- Ag₃AuSe₂ in R32, -2% strain applied along the [112̄0] axis: GGA-PBEsol wavenumber of the lowest-lying optical phonon at the Brillouin zone centre (negative if imaginary) 55.34 1/cm
- O₇Si₂SrZr in C2, +2% equibiaxial strain in (001), other strain components zero: GGA-PBEsol wavenumber of the lowest-lying optical phonon at the Brillouin zone centre (negative if imaginary) 42.96 1/cm, relative permittivity ε_r (electronic contribution, averaged over directions) 3.429, orientationally averaged refractive index in the long-wavelength limit 1.852
- Cl₆NaSrTl in P312: MACE-MPA-0 (machine-learned potential) wavenumber of the lowest-lying optical phonon at the Brillouin zone centre (negative if imaginary) 30.72 1/cm
- Co₂HfIn in Fm3̄m: GGA-PBEsol wavenumber of the lowest-lying optical phonon at the Brillouin zone centre (negative if imaginary) 169.4 1/cm
- CdHgSeTe in Cm, in the MgHgTeSe lattice: PET-MAD-S 1.6 (machine-learned potential) wavenumber of the lowest-lying optical phonon at the Brillouin zone centre (negative if imaginary) 14.30 1/cm
- Mg2ScNbO6 in C2/m: MACE-MPA-0 (machine-learned potential) wavenumber of the lowest-lying optical phonon at the Brillouin zone centre (negative if imaginary) -105.0 1/cm
- Cd2Fe3Si in R-3m: SevenNet-0 (machine-learned potential) wavenumber of the lowest-lying optical phonon at the Brillouin zone centre (negative if imaginary) 94.32 1/cm
- Pb4SSe2Te in P2/m, +0.8% biaxial strain in the (001) plane: PET-OMat-S (machine-learned potential) wavenumber of the lowest-lying optical phonon at the Brillouin zone centre (negative if imaginary) -50.50 1/cm
- La₂Ru₂Zn in Immm: r²SCAN wavenumber of the lowest-lying optical phonon at the Brillouin zone centre (negative if imaginary) 55.80 1/cm
- Zn4SSe2Te in Pmm2: HSE wavenumber of the lowest-lying optical phonon at the Brillouin zone centre (negative if imaginary) 53.57 1/cm
- GaSc₂Zn in Fm3̄m: HSE wavenumber of the lowest-lying optical phonon at the Brillouin zone centre (negative if imaginary) 156.2 1/cm
- Hg₇S₅Te₂ in R3m: GGA-PBEsol wavenumber of the lowest-lying optical phonon at the Brillouin zone centre (negative if imaginary) 11.70 1/cm
- Ti6CoSe2 in P-62m: MACE-MPA-0 (machine-learned potential) wavenumber of the lowest-lying optical phonon at the Brillouin zone centre (negative if imaginary) 91.43 1/cm
- C₂Nb₄PSi in P6̄m2: GGA-PBEsol wavenumber of the lowest-lying optical phonon at the Brillouin zone centre (negative if imaginary) 123.3 1/cm, phonon-limited in-plane resistivity ρ_ab at room temperature 22.81 micro-ohm cm, c-axis resistivity due to electron-phonon scattering at room temperature 20.60 micro-ohm cm, λ_ep 0.427, 300 K electron mean free path 7.249 nm
- KHI2 in I4/mcm: PBEsol+D3(BJ) wavenumber of the lowest-lying optical phonon at the Brillouin zone centre (negative if imaginary) 27.28 1/cm
- Ti2Ir in I4/mcm, on the lattice of Zr2Ir: HSE wavenumber of the lowest-lying optical phonon at the Brillouin zone centre (negative if imaginary) 84.33 1/cm